Formula	Symmetry	Theory	Bulk modulus [GPa]
AlNaP$_3$Sr$_2$	C2/m, #12	r2SCAN meta-GGA	50
Ca$_6$Se$_5$	C2/m, #12	MACE-MPA-0+D3(BJ) (machine-learned potential)	46